First-principles data

| formula | symmetry | system | theory | remark | dissociative adsorption barrier of gas-phase CH4 (RPBE) [eV] | E_TS for CH4 dissociation in RPBE [eV] | final-state energy E_FS for CH4 dissociation (adjacent fragments, RPBE) [eV] |
|---|---|---|---|---|---|---|---|
| MgPd6Sb | Fm-3m | (111) surface | RPBE | on the MgPd3 side of (111), next to Pd | 1.14 | 1.14 | 0.75 |